As8Te9 in R-3m; HSE06 + spin-orbit coupling; thermoelectric power of the undoped crystal at 300 K -68 uV/K; thermoelectric power of the undoped crystal at 600 K -46 uV/K; thermoelectric power of the undoped crystal at 900 K -41 uV/K
AgCaSeF in P4/nmm; r2SCAN + spin-orbit coupling; thermoelectric power of the undoped crystal at 900 K -441 uV/K